Calculated properties

Formula  Symmetry  Functional  Cell volume V [Å³]  Number of formula units Z
trigonal Pt2SSe3  P-3m1  r2SCAN+rVV10  248.4  2